Calculations on Zn3Co (Pm-3m) with r²SCAN yield a density of 8.35 g/cm³, a cohesive energy per atom of 2.30 eV per atom and a N(E_F) of 0.534 per eV per atom. With r2SCAN+rVV10, we obtain for KIrS2 (P63/mmc) a magnetic moment per atom of 0.00 Bohr magnetons per atom. Calculations on Ni8MnMgLa2 (P-4m2) with r²SCAN yield a magnetic moment per atom of 0.54 Bohr magnetons per atom. With r²SCAN, we obtain for L12 SnPd3 a unit-cell parameter a of 4.008 Å, a density of 11.30 g/cm³, a mean nearest-neighbor separation of 2.834 Å and a shortest interatomic distance of 2.834 Å. Measurements on it find a = 3.97 Å (cubic (fcc)). Calculations on a sheet of BN (P-6m2) (4-layer slab) with AM05 (remark: doubtful: it includes the strain energy of another functional's geometry) yield a cleaving energy of 0.07 J/m^2. Calculations on KNa2S3 (Amm2) with GGA-PBE yield a m_h* (harmonic average over directions) of 1.458 mₑ. With r²SCAN, we obtain for NbHfN2 (P-6m2) (remark: doubtful) an electrical resistivity at 300 K of 52.3 micro-ohm cm. Calculations on K2PtH2 (I4/mmm) with r²SCAN yield a volume of 20.4 Å^3/atom.